Fe₃IrPd₁₂ [P4/mmm] by DFT (r2SCAN) -> unit cell volume 232.2 Å³, number of formula units Z 1
zinc-blende GaSb by DFT (LDA) -> cell volume 222.2 Å³, number of formula units Z 4
Br₂CaCl₂Rb₂ [I4/mmm] by DFT (r2SCAN) -> volume of the conventional unit cell (14 atoms) 494.6 Å³
GeSb₂Se₂Te₂ [I4̄m2] by PET-MAD-S 1.6 (machine-learned potential) -> volume of the conventional unit cell 414.2 Å³, number of formula units Z 2, volume per atom 29.58 Å³
HgNaTe [C2/m] by DFT-PBEsol -> unit cell volume 378.7 Å³, number of formula units Z 4
AuPbSb [F-43m] by hybrid DFT (HSE06) -> volume of the unit cell (12 atoms) 328.2 Å³
In₂MnV [F4̄3m] by rSCAN -> conventional cell volume 315.6 Å³, number of formula units Z 4
B19 AuTi by PET-OMat-S (machine-learned potential) -> unit-cell volume (4 atoms) 68.46 Å³
O₉Pb₃SnTi₂ [Cm] by DFT (LDA) -> conventional cell volume 372.3 Å³, number of atoms in the cell 30
CrN₃TiV [P3̄m1] by PET-OMat-S (machine-learned potential) -> volume of the unit cell 108.4 Å³, number of formula units Z 2, volume per atom 9.032 Å³
Zn2GeSiSb2As2 [C2] by DFT (LDA) -> volume of the conventional unit cell 384.4 Å³, number of atoms in the cell 16, volume per atom 24.03 Å³
BiO₂Y₂ [I4/mmm] by DFT (LDA) -> volume of the unit cell (Z = 2) 189.4 Å³
MgPt₂Zr [Fm3̄m] by DFT (r2SCAN) -> conventional cell volume 276.8 Å³, number of formula units Z 4
Al₁₈AsN₁₇ [Pmc2₁] by DFT (r2SCAN) -> cell volume V (72 atoms) 783.4 Å³
CuLa₃S₇Sn [P6₃] by hybrid DFT (HSE06) -> cell volume 563.0 Å³, number of formula units Z 2, volume per atom 23.46 Å³
AlCoCuMn [P4mm] by DFT-PBE (remark: not the ground state) -> volume of the conventional unit cell (Z = 1) 50.45 Å³, volume per atom 12.61 Å³
Ag₃Al₂Ni₃ [Pmm2] by EAM (force field) -> unit cell volume 121.0 Å³, number of formula units Z 1, volume per atom 15.12 Å³
LaRhGa6 [P4/mmm] by DFT (r2SCAN) -> cell volume V 149.6 Å³, number of atoms in the cell 8
GaNSr [P4/nmm] by DFT (LDA) -> volume of the conventional unit cell 106.3 Å³, number of formula units Z 2, volume per atom 17.71 Å³
Ba2Sr2Zn [I4/mmm] by DFT (r2SCAN) -> cell volume 492.0 Å³, number of atoms in the cell 10
SrLa4Y5 [P-6m2] by DFT-PBE -> volume of the conventional unit cell 358.7 Å³, number of formula units Z 1
Bi₆Sb₂SeSn [Imm2] by r²SCAN+rVV10 -> unit cell volume (20 atoms) 663.4 Å³
CTa₂V [P6₃/mmc] by vdW-DF-cx -> unit cell volume 111.6 Å³, number of formula units Z 2, volume per atom 13.94 Å³
Y2RuAl [P4/mmm] by DFT (r2SCAN) -> cell volume V 86.81 Å³, number of atoms in the cell 4, volume per atom 21.70 Å³